Crystal & Symmetry & Functional & Result \\
\hline
NbWCo4 & P-6m2, No. 187 & PBEsol & cell volume V (12 atoms) 142.6 Å³ \\
ordered Al0.25In0.75N & P63mc, No. 186 & PBEsol & cell volume V (16 atoms) 225.0 Å³; volume per atom 14.06 Å³ \\
C4Cl3CoO4Si & R3, No. 146 & CHGNet 0.3.0+D3(BJ) (machine-learned potential) & cell volume V (hexagonal axes) 734.5 Å³; number of formula units Z 3; volume per atom 18.83 Å³ \\
In2NAs & P-4m2, No. 115 & r²SCAN & cell volume V (Z = 1) 85.39 Å³ \\
Fe3Ge & Pm-3m & HSE06 & cell volume V 51.21 Å³; number of atoms in the cell 4 \\
Zr3TiFe4H4 & Fmm2, No. 42 & PET-OMat-S (machine-learned potential) & cell volume V 523.5 Å³; number of formula units Z 4 \\
Na3Li4Cu2Cl11 & P-1, No. 2 & r²SCAN & cell volume V 430.6 Å³; number of atoms in the cell 20 \\
Sc4GaC2S & P-6m2, No. 187 & r²SCAN & cell volume V (Z = 1) 131.4 Å³ \\